MgZn4O5 (P3m1, no. 156), positive charge carriers (holes)
functional: r2SCAN + SOC
Seebeck coefficient at 600 K and a carrier concentration of 1e+18 cm⁻³: 684 μV K⁻¹
Seebeck coefficient at 600 K and a carrier concentration of 1e+19 cm⁻³: 486 μV K⁻¹
Seebeck coefficient at 600 K and a carrier concentration of 1e+20 cm⁻³: 293 μV K⁻¹
Seebeck coefficient at 600 K and a carrier concentration of 1e+21 cm⁻³: 135 μV K⁻¹